Simulation summary

| crystal | symmetry | method | static Kurtz–Perry coefficient d_KP [pm/V] | maximum static nonlinear optical coefficient d over all directions for parallel polarisations [pm/V] |
|---|---|---|---|---|
| RbHTeO3 | P1 | r2SCAN, static, by perturbation theory | 4.15 | 9.63 |
| LiAgBr2 | Pmc21 | r2SCAN, static, by perturbation theory | 0.71 | 1.46 |
| Zn2(AsO3)(OH) | P1 | r2SCAN, static, by perturbation theory | 1.03 | 1.92 |